Calculated properties

* Tb2TiO5 (space group Pnma), at 600 K: r²SCAN cubic-to-harmonic force ratio in percent at classical thermal displacements 20, 4ph percentage of the scattering rate of heat-carrying modes 7, percentage contribution of tunneling to thermal conductivity 18
* Ba2PdAg3Bi4 (space group P-4m2): r²SCAN+rVV10 enthalpy of formation -0.50 eV/atom